formula  symmetry  method  result
BiIn2Sb  #115  WC  cell volume (Z = 1) 147.3 Å³
MgRh5  #155  mBEEF  cell volume (hexagonal axes, Z = 3) 248.0 Å³
Cd2F6Zn  #164  mBEEF  cell volume V (Z = 1) 107.5 Å³
MoSi4Ti5  #83  mBEEF  unit cell volume 147.5 Å³; number of atoms in the cell 10; volume per atom 14.75 Å³
CdHgSTe  #160  GGA-PBEsol  volume of the conventional unit cell (hexagonal axes) 356.0 Å³; number of formula units Z 3
AgCu4Rh  #216  LAK  unit cell volume 330.2 Å³; number of atoms in the cell 24
Al16Ir3Sc4  #123  r²SCAN  unit cell volume (Z = 1) 395.6 Å³
LiMgC12  P6/mmm  PET-MAD-S 1.6 (machine-learned potential)  volume of the unit cell (Z = 1) 119.8 Å³
Mo4RhV5  #123  r²SCAN  volume of the conventional unit cell (Z = 1) 141.8 Å³
CaZrSi2  Amm2  MACE-MPA-0 (machine-learned potential)  volume of the conventional unit cell 159.2 Å³; number of atoms in the cell 8; volume per atom 19.90 Å³
I4PTl  #65  revPBE+D3(BJ)  unit-cell volume (Z = 2) 473.4 Å³; volume per atom 39.45 Å³
AuBr4Fr  #14  r²SCAN+rVV10  cell volume (12 atoms) 437.5 Å³